DFT results

NaTbTl4Pb2 in I4/mmm | PBEsol, quasi-harmonic to first order, at constant pressure, with the electrons' part, if any | C_p at 300 K (PBEsol) 209.6 J/(mol K)
Hf2SnC MAX phase in P63/mmc | PBEsol, quasi-harmonic to first order, at constant pressure, with the electrons' part, if any | C_p at 300 K (PBEsol) 87.6 J/(mol K)
Gd2Ir5Be2Sn in P4/mbm | PBEsol, quasi-harmonic to first order, at constant pressure | C_p at 300 K (PBEsol) 231 J/(mol K)
Zr5HgBi3 in P63/mcm, hexagonal | PBEsol, quasi-harmonic to first order, at constant pressure, with the electrons' part, if any | C_p at 300 K (PBEsol) 224.1 J/(mol K)
Sr2La2Sb3 in I-4, tetragonal | PBEsol, quasi-harmonic to first order, at constant pressure, with the electrons' part, if any | C_p at 300 K (PBEsol) 177.8 J/(mol K)
BaAu2Si2 in I4/mmm, tetragonal | PBEsol, quasi-harmonic to first order, at constant pressure, with the electrons' part, if any | C_p at 300 K (PBEsol) 124.0 J/(mol K)
Sr3TbHg3Tl in R-3m, rhombohedral | PBEsol, quasi-harmonic to first order, at constant pressure, with the electrons' part, if any | C_p at 300 K (PBEsol) 206.4 J/(mol K)
EuRhH3 in Pm-3m, cubic | PBEsol, quasi-harmonic to first order, at constant pressure | C_p at 300 K (PBEsol) 73.5 J/(mol K)
ε-TiH2 | PBEsol, quasi-harmonic to first order, at constant pressure | C_p at 300 K (PBEsol) 28.8 J/(mol K); vs experimental value: heat capacity = 30.3 J/(mol K) (298.15 K)
SmTm in Fd-3m | PBEsol, quasi-harmonic to first order, at constant pressure | C_p at 300 K (PBEsol) 51.6 J/(mol K)
DyRhBi in Pnma, orthorhombic | PBEsol, quasi-harmonic to first order, at constant pressure, with the electrons' part, if any | C_p at 300 K (PBEsol) 75.9 J/(mol K)
ScZr in Pmmn, orthorhombic | PBEsol, quasi-harmonic to first order, at constant pressure | C_p at 300 K (PBEsol) 49.8 J/(mol K)